DFT results

- Eu1 Li2 S4 Si1 (space group I-42m, #121), 151Eu Mössbauer resonance: r²SCAN isomeric shift of Eu referred to EuF3 -13.6 mm/s, Eu quadrupole coupling constant -3.49 mm/s, electric field gradient Vzz at Eu -2.78 ×10²¹ V/m², asymmetry parameter of the electric field gradient at Eu 0.00
- P1 Se2 Ti2, 2D sheet: TM (remark: doubtful: it includes the strain energy of another functional's geometry) formation energy from the elements -1.2 eV/atom
- Ge2 S1 Se1 (space group Pmc2_1, #26), F-on-Se substitution: r2SCAN+rVV10 with HSE06 band edges zero-phonon line energy E_ZPL for capture of a hole by the defect with charge -1 0.88 eV, Franck–Condon relaxation energy on hole trapping by the -1 charge state 0.30 eV, mean energy of the phonons coupled to hole capture by a centre of charge -1 16 meV, lower limit of the Huang-Rhys parameter for hole capture at q = -1 18.6, classical NMP hole-capture barrier (initial charge state -1) 0.29 eV, emission peak energy for radiative hole capture in charge state -1 0.58 eV
- La5Cr5O14 (space group C2/c), (110) surface: r2SCAN+U (remark: may be polar) γ_surf 1.6 J m⁻²
- NiAu2Cu (space group Pmmm): MACE-MPA-0 (machine-learned potential) minimum optical phonon frequency ω_min at the Γ point (imaginary modes negative) 72.61 1/cm
- GdBiSn2O7 (space group Fd-3m), random alloy: r²SCAN (remark: The cell didn't keep the structure that is given, since the atoms of one kind of site moved 0.21 Å together, so its values are those of a distorted form) avg. interatomic distance for bonded Gd–O pairs 2.48 Å, avg. interatomic distance for bonded Bi–O pairs 2.55 Å
- Ba4InSnSb2O12 (space group R-3m): PBEsol formation energy from the elements -2.2 eV/atom
- Mn-Co compound Mn3Co (space group P-1, #2): r²SCAN Mn 3d projected DOS at the Fermi level (states/eV per Mn atom) 0.46, Co 3d projected DOS at the Fermi level (states/eV per Co atom) 0.26